DFT results

When O vacancy in AsPO4 (P21/m) (site 4f at 0.2 0.56 0.23, in the growth that favours it most) is calculated with r²SCAN+rVV10 with HSE06 band edges (remark: further charges may be stable; By its imaginary polar vibration the perfect crystal would distort at 0 K, and these numbers are for the undistorted form), the formation energy (charge +2, Fermi level at VBM) is -4.66 eV and the formation energy (charge +1, Fermi level at VBM) is -0.67 eV.
We ran r²SCAN+rVV10 with HSE06 band edges on a N dopant on a Te site (N_Te) in BaGaAlTe4 (P4/nbm, No. 125) (in the growth environment that most promotes this defect) (remark: further charges may be stable) and found that its formation energy (charge 0, Fermi level at VBM) is 4.09 eV and its formation energy (charge -1, Fermi level at VBM) is 4.56 eV.